DFT results

With r²SCAN, we obtain for Ag3RhCa4 [R-3m] an energy above hull of 31 meV/atom, a cohesive energy of 3.10 eV/atom, a states at Fermi level of 0.42 per eV per atom, an unenhanced Sommerfeld coefficient of 7.92 mJ/(mol K²) and a density of 5.17 g/cm³.

With r²SCAN, we obtain for SnZnTi2 [I4/mmm] an energy above hull of 66 meV/atom, a cohesive energy of 3.85 eV/atom, a states at Fermi level of 0.69 per eV per atom, an unenhanced Sommerfeld coefficient of 6.48 mJ/(mol K²), a density of 6.83 g/cm³ and a formation energy with spin-orbit coupling of -0.325 eV/atom.

Calculations on Ti2Sr2O5 [P4/mmm] with r²SCAN yield an energy above hull of 61 meV/atom, a cohesive energy of 6.20 eV/atom, a states at Fermi level of 0.19 per eV per atom, an unenhanced Sommerfeld coefficient of 4.14 mJ/(mol K²) and a density of 4.97 g/cm³.

Calculations on NiFe2P3O12 [R-3c] with r2SCAN+U yield an energy above hull of 67 meV/atom, a states at Fermi level of 0.41 per eV per atom, an unenhanced Sommerfeld coefficient of 17.5 mJ/(mol K²) and a density of 3.52 g/cm³.

Calculations on Ti2AlC MAX phase [P63/mmc] with r²SCAN yield an energy above hull of 0.0 meV/atom, a cohesive energy of 5.94 eV/atom, a states at Fermi level of 0.31 per eV per atom, an unenhanced Sommerfeld coefficient of 2.92 mJ/(mol K²) and a density of 4.04 g/cm³. When Ti2AlC (P63/mmc) is measured, the Sommerfeld coefficient is 4.6 mJ/(mol K²) (MAX phase, low-temperature heat capacity) and the density is 4.1 g/cm³ (211 MAX phase).

With r²SCAN, we obtain for HgMg2Ge [Fm-3m] an energy above hull of 121 meV/atom, a cohesive energy of 2.08 eV/atom, a states at Fermi level of 0.23 per eV per atom, an unenhanced Sommerfeld coefficient of 2.16 mJ/(mol K²), a density of 6.69 g/cm³ and a formation energy with spin-orbit coupling of -0.166 eV/atom.

With r²SCAN, we obtain for PtYGe [P-6m2] an energy above hull of 49 meV/atom, a cohesive energy of 5.75 eV/atom, a states at Fermi level of 0.48 per eV per atom, an unenhanced Sommerfeld coefficient of 3.39 mJ/(mol K²), a density of 9.93 g/cm³ and a formation energy with spin-orbit coupling of -1.173 eV/atom.

With r²SCAN, we obtain for Ir3Y2Si [R-3m] an energy above hull of 22 meV/atom, a cohesive energy of 6.72 eV/atom, a states at Fermi level of 0.56 per eV per atom, an unenhanced Sommerfeld coefficient of 7.98 mJ/(mol K²), a density of 12.49 g/cm³ and a formation energy with spin-orbit coupling of -0.997 eV/atom.

Calculations on Y4GeAsTe2 [P2/m] with r2SCAN+rVV10 yield an energy above hull of 0.0 meV/atom, a cohesive energy of 5.31 eV/atom, a states at Fermi level of 0.26 per eV per atom, an unenhanced Sommerfeld coefficient of 4.88 mJ/(mol K²), a density of 5.83 g/cm³ and a formation energy with spin-orbit coupling of -1.618 eV/atom.

Calculations on GaIr2Ba3 [P2_1/c] with r²SCAN yield an energy above hull of 29 meV/atom, a cohesive energy of 4.25 eV/atom, a states at Fermi level of 0.50 per eV per atom, an unenhanced Sommerfeld coefficient of 7.02 mJ/(mol K²), a density of 7.43 g/cm³ and a formation energy with spin-orbit coupling of -0.371 eV/atom.

Calculations on SrAs2P [C2/m] with r²SCAN yield an energy above hull of 11 meV/atom, a cohesive energy of 3.47 eV/atom, a states at Fermi level of 0.014 per eV per atom, an unenhanced Sommerfeld coefficient of 0.12 mJ/(mol K²) and a density of 4.56 g/cm³.

Calculations on Bi2InMg9 [P4/mmm] with r²SCAN yield an energy above hull of 53 meV/atom, a cohesive energy of 1.98 eV/atom, a states at Fermi level of 0.33 per eV per atom, an unenhanced Sommerfeld coefficient of 9.4 mJ/(mol K²), a density of 4.47 g/cm³ and a formation energy with spin-orbit coupling of -0.103 eV/atom.

With r²SCAN, we obtain for Y2RhSi2 [C2/m] an energy above hull of 0.0 meV/atom, a cohesive energy of 5.64 eV/atom, a states at Fermi level of 0.40 per eV per atom, an unenhanced Sommerfeld coefficient of 4.70 mJ/(mol K²) and a density of 5.70 g/cm³.

With r²SCAN, we obtain for Pd3CoY4 [Pmm2] an energy above hull of 47 meV/atom, a cohesive energy of 4.86 eV/atom, a states at Fermi level of 0.65 per eV per atom, an unenhanced Sommerfeld coefficient of 12.24 mJ/(mol K²) and a density of 6.97 g/cm³.

With r²SCAN, we obtain for Fe8La21C12Sb7 [Fm-3m] an energy above hull of 30 meV/atom, a cohesive energy of 5.35 eV/atom, a states at Fermi level of 0.44 per eV per atom, an unenhanced Sommerfeld coefficient of 49.9 mJ/(mol K²), a density of 6.41 g/cm³ and a formation energy with spin-orbit coupling of -0.582 eV/atom.

With r²SCAN, we obtain for CuAu14In [Amm2] an energy above hull of 17 meV/atom, a cohesive energy of 3.42 eV/atom, a states at Fermi level of 0.31 per eV per atom, an unenhanced Sommerfeld coefficient of 11.5 mJ/(mol K²), a density of 17.49 g/cm³ and a formation energy with spin-orbit coupling of -0.028 eV/atom.

Calculations on Zn2NbHf3 [P4/mmm] with r²SCAN yield an energy above hull of 50 meV/atom, a cohesive energy of 4.88 eV/atom, a states at Fermi level of 0.91 per eV per atom, an unenhanced Sommerfeld coefficient of 12.96 mJ/(mol K²), a density of 11.29 g/cm³ and a formation energy with spin-orbit coupling of -0.135 eV/atom.

Calculations on Ru2NdB2 [Fddd] with r²SCAN yield an energy above hull of 0.0 meV/atom, a states at Fermi level of 0.39 per eV per atom, an unenhanced Sommerfeld coefficient of 4.55 mJ/(mol K²) and a density of 8.26 g/cm³.

Calculations on Pd6Li5Ge [Cmmm] with r²SCAN yield an energy above hull of 0.0 meV/atom, a cohesive energy of 3.54 eV/atom, a states at Fermi level of 0.21 per eV per atom, an unenhanced Sommerfeld coefficient of 5.9 mJ/(mol K²) and a density of 7.88 g/cm³.

Calculations on Zn5Hf [P-62m] with r²SCAN yield an energy above hull of 87 meV/atom, a cohesive energy of 2.39 eV/atom, a states at Fermi level of 0.32 per eV per atom, an unenhanced Sommerfeld coefficient of 4.56 mJ/(mol K²), a density of 9.22 g/cm³ and a formation energy with spin-orbit coupling of -0.102 eV/atom.

With r²SCAN, we obtain for Al3ZnHf2 [P6_3/mmc] an energy above hull of 20 meV/atom, a cohesive energy of 4.64 eV/atom, a states at Fermi level of 0.45 per eV per atom, an unenhanced Sommerfeld coefficient of 6.36 mJ/(mol K²), a density of 8.29 g/cm³ and a formation energy with spin-orbit coupling of -0.481 eV/atom.

With r²SCAN, we obtain for Ga4Au4Ca3 [Immm] an energy above hull of 45 meV/atom, a cohesive energy of 3.50 eV/atom, a states at Fermi level of 0.42 per eV per atom, an unenhanced Sommerfeld coefficient of 11.0 mJ/(mol K²), a density of 8.32 g/cm³ and a formation energy with spin-orbit coupling of -0.668 eV/atom.

With r²SCAN, we obtain for Pt2Rh6NiLa3 [R-3m] an energy above hull of 44 meV/atom, a cohesive energy of 5.68 eV/atom, a states at Fermi level of 0.53 per eV per atom, an unenhanced Sommerfeld coefficient of 14.9 mJ/(mol K²), a density of 11.41 g/cm³ and a formation energy with spin-orbit coupling of -0.635 eV/atom.

With r²SCAN, we obtain for VPd2Se4 [C2/m] an energy above hull of 94 meV/atom, a cohesive energy of 3.79 eV/atom, a states at Fermi level of 0.52 per eV per atom, an unenhanced Sommerfeld coefficient of 8.54 mJ/(mol K²) and a density of 7.08 g/cm³.

With r²SCAN, we obtain for CaAuAl [P21/m] an energy above hull of 31 meV/atom, a cohesive energy of 3.75 eV/atom, a states at Fermi level of 0.48 per eV per atom, an unenhanced Sommerfeld coefficient of 3.42 mJ/(mol K²), a density of 6.85 g/cm³ and a formation energy with spin-orbit coupling of -0.747 eV/atom.

With r2SCAN+rVV10, we obtain for NiTiTe2 [Pmna] an energy above hull of 0.0 meV/atom, a cohesive energy of 4.38 eV/atom, a states at Fermi level of 0.23 per eV per atom, an unenhanced Sommerfeld coefficient of 2.20 mJ/(mol K²), a density of 6.62 g/cm³ and a formation energy with spin-orbit coupling of -0.665 eV/atom.

With r²SCAN, we obtain for Sc3RhGa3Si2 [P-62m] an energy above hull of 0.0 meV/atom, a cohesive energy of 4.76 eV/atom, a states at Fermi level of 0.27 per eV per atom, an unenhanced Sommerfeld coefficient of 5.67 mJ/(mol K²) and a density of 5.54 g/cm³.

With r²SCAN, we obtain for Ti3PN [Cmcm] an energy above hull of 0.0 meV/atom, a cohesive energy of 5.99 eV/atom, a states at Fermi level of 0.42 per eV per atom, an unenhanced Sommerfeld coefficient of 4.90 mJ/(mol K²) and a density of 4.98 g/cm³.

Calculations on Zr6IrPd5 [Immm] with r²SCAN yield an energy above hull of 85 meV/atom, a cohesive energy of 5.81 eV/atom, a states at Fermi level of 0.93 per eV per atom, an unenhanced Sommerfeld coefficient of 26.2 mJ/(mol K²), a density of 9.49 g/cm³ and a formation energy with spin-orbit coupling of -0.658 eV/atom.

Calculations on In5Cu3Y2 [Ibam] with r²SCAN yield an energy above hull of 75 meV/atom, a cohesive energy of 3.52 eV/atom, a states at Fermi level of 0.37 per eV per atom, an unenhanced Sommerfeld coefficient of 8.6 mJ/(mol K²) and a density of 7.38 g/cm³.

With r²SCAN, we obtain for Am2CuKS4 [Cmcm] an energy above hull of 0.0 meV/atom, a cohesive energy of 4.31 eV/atom, a states at Fermi level of 0.60 per eV per atom, an unenhanced Sommerfeld coefficient of 11.36 mJ/(mol K²), a density of 6.24 g/cm³ and a formation energy with spin-orbit coupling of -1.699 eV/atom.

Calculations on MoWV [C2/m] with r²SCAN yield an energy above hull of 5 meV/atom, a cohesive energy of 6.20 eV/atom, a states at Fermi level of 0.50 per eV per atom, an unenhanced Sommerfeld coefficient of 3.57 mJ/(mol K²), a density of 12.29 g/cm³ and a formation energy with spin-orbit coupling of -0.102 eV/atom.